r2SCAN run on Zn4B6O12Te (I-43m, no. 217), at T = 300 K finished: lattice thermal conductivity κl in the absence of isotopic disorder = 15 W/(m·K), constant-volume heat capacity = 2.39 MJ/(m³ K), anharmonic linewidth/frequency (heat-capacity-weighted, %) = 0.99, cubic anharmonic force as a percentage of the harmonic force at classical thermal displacements = 12